Computed values

When GeBiSe3 [P-31m, #162] is calculated with DFT-LDA, the cell volume V is 262.7 Å³, the number of atoms in the cell is 10 and the volume per atom is 26.27 Å³.

When MoCuSi2 [P4/nmm, #129] is calculated with DFT (r2SCAN), the unit cell volume (Z = 20) is 1042 Å³.

When BeCd5S4Te2 [P3m1, #156] is calculated with PET-MAD-S 1.6 (machine-learned potential), the cell volume V is 316.1 Å³ and the number of atoms in the cell is 12.

We ran PET-OMat-S (machine-learned potential) on hexagonal close-packed Ti and found that its volume of the unit cell (2 atoms) is 34.66 Å³ and its volume per atom is 17.33 Å³.

We ran DFT (r2SCAN) on ZrSi4C5 [P3m1, #156] and found that its cell volume (Z = 1) is 114.6 Å³.

When SiC3 [P-4m2, #115] is calculated with rev-vdW-DF2, the cell volume V (Z = 1) is 32.23 Å³ and the volume per atom is 8.058 Å³.

When MoIn2SbO8 [Cmmm, #65] is calculated with DFT (r2SCAN), the volume of the conventional unit cell is 293.1 Å³ and the number of formula units Z is 2.

When CoB [P-6m2] is calculated with PET-OMat-S (machine-learned potential), the cell volume (2 atoms) is 16.67 Å³.

We ran WC on ordered Cd1.5Mg0.5CuO3 [P31m, #157] and found that its unit-cell volume is 165.1 Å³ and its number of atoms in the cell is 12.

When BaGaBO3Cl2 [P63/m] is calculated with DFT (PBEsol), the volume of the unit cell is 262.2 Å³, the number of formula units Z is 2 and the volume per atom is 16.39 Å³.

When SnMoS3Se [P3m1, #156] is calculated with r2SCAN+D3(BJ), the cell volume is 124.2 Å³, the number of formula units Z is 1 and the volume per atom is 20.69 Å³.

We ran hybrid DFT (HSE06) on ThOF2 [Pmmn] and found that its conventional cell volume is 100.8 Å³, its number of atoms in the cell is 8 and its volume per atom is 12.60 Å³.

When MgSn3Se4 [Cmmm, #65] is calculated with r2SCAN-L, the unit cell volume (16 atoms) is 413.8 Å³.

We ran r2SCAN+rVV10 on Rb2ScCuP2 [P-4m2, #115] and found that its unit cell volume (6 atoms) is 147.9 Å³.

When ordered PbTe0.5S0.5 [Pmn21, #31] is calculated with DFT (r2SCAN), the volume of the unit cell is 253.0 Å³ and the number of atoms in the cell is 8.

When Li2Pd3Pt9Cd2 [Fmm2] is calculated with PET-OMat-S (machine-learned potential), the volume of the conventional unit cell is 993.5 Å³ and the number of atoms in the cell is 64.